Simulation summary

Calculations on GaBa3O4F [I4/mcm, no. 140] with HSE06 hybrid DFT yield a wavenumber of the lowest-lying optical phonon at the Brillouin zone centre (negative if imaginary) of 28.25 cm^-1. With r2SCAN meta-GGA, we obtain for Zn3InGaO6 [R3m] (at 300 K) a phonon thermal conductivity (κph) of 23 W/(m·K), a lattice thermal conductivity κ_pure of isotopically pure material of 24 W/(m·K), a κL at 100 nm grain size of 11 W/(m·K), a thermal diffusivity due to phonons of 8.3 mm²/s, an isochoric volumetric heat capacity of 2.78 MJ/(m³ K) and a heat-capacity-weighted phonon–phonon linewidth in per cent of frequency of 1.2. Calculations on glassy SiO2–Ta2O5–Y2O3 (77.3 mol% SiO2, 18.4 mol% Ta2O5, 4.3 mol% Y2O3) with r2SCAN meta-GGA (remark: a learned potential made the glass) yield a ΔEf of -2.978 eV per atom. Calculations on NZP-type SrTi4P6O24 with r2SCAN meta-GGA yield an EFG Vzz (Sr) of -13.3 ×10²¹ V/m², a Sr quadrupolar asymmetry parameter ηQ of 0.00, a magnitude of the Sr quadrupole coupling constant of 97.8 MHz, a highest NQR transition frequency for Sr of 16.3 MHz, an EFG Vzz (P) of 0.85 ×10²¹ V/m² and a P quadrupolar asymmetry parameter ηQ of 0.29. With G0W0 from HSE06, we obtain for K3B6O10Br [R3m, no. 160] (at the r²SCAN equilibrium geometry) a calculated smallest direct gap of 8.88 eV. Calculations on R3m NiS(11-20) on Fm-3m Li2Te(111) with r2SCAN+rVV10 yield a shortest interatomic distance across the interface of 2.43 Å and an interfacial dipole energy of 1.04 eV. With r2SCAN meta-GGA, we obtain for Zr9Ni2P4 [P4/mbm] an average interband contribution to Im(ε) in the 800–2500 nm range of 37. With r2SCAN+U+rVV10, we obtain for Rh2NiF12 [P-1, no. 2] an elastic constant C24 of 0.6 GPa, an elastic constant C25 of -1.2 GPa, an elastic constant C26 of -1.2 GPa, an elastic constant C34 of 1.3 GPa, an elastic constant C35 of -3.4 GPa and an elastic constant C36 of 2.9 GPa. Calculations on BiSr2Fr2Sb [P4mm, no. 99] with r2SCAN+rVV10 shifted to the HSE06 gap yield a long-wavelength refractive index of 2.59, an optical dielectric constant of 6.69, a RI at 589 nm of 3.40, a Δn(λ → ∞) of 0.050, a birefringence Δn at 589 nm of 0.383 and an energy at which direct absorption first reaches 1 per micrometre of 1.77 eV. Calculations on Ca3AsCl3 [Pm-3m, no. 221] with r2SCAN+rVV10 yield a heat capacity per unit mass at constant volume and 298 K of 0.549 kJ/(kg K). Calculations on iridium tetrafluoride [Fdd2, no. 43] with DFT (PBEsol) yield a DOS within ~0.2 eV of EF of 0.667 states/eV per atom and a spin polarisation of the electronic states near the Fermi level of -94.59 %. Calculations on AcCs3Sb2Te6 [C2/m, no. 12] with r2SCAN+rVV10 yield an energy above the ground-state hull of 31 meV per atom, an atomization energy per atom of 3.22 eV per atom, a mass density of 5.49 g/cm³ and a DFT+SOC formation energy of -0.982 eV per atom.